{"compound": "RbN₃(001)/HgCdTe₂(001) [zincblende (100)] junction", "method": "r2SCAN+rVV10 with HSE06 band edges", "VBO (film − the substrate) [eV]": -1.75, "CBO (film − the substrate) [eV]": 3.38}
{"compound": "I-42d MgGeAs2(100) on F-43m AlP(110)", "method": "r2SCAN+rVV10 with HSE06 band edges", "VBO (film − the substrate) [eV]": 0.544, "CBO (film − the substrate) [eV]": -0.209}
{"compound": "XeF₂(101)/rhombohedral BaTiO₃(112̄0) junction", "method": "r2SCAN+rVV10 with HSE06 band edges", "VBO (film − the substrate) [eV]": -0.36, "CBO (film − the substrate) [eV]": -0.14}
{"compound": "P21/m TiS3(001) on Fm-3m SrCl2(110)", "method": "r2SCAN+rVV10 with HSE06 band edges", "VBO (film − the substrate) [eV]": 1.24, "CBO (film − the substrate) [eV]": -4.32}